Task: estimate the PBEsol+DMFT result for ZnRuAs (space group P4/nmm, tetragonal).
Answer: electronic heat capacity coefficient 3.141 mJ/(mol K²)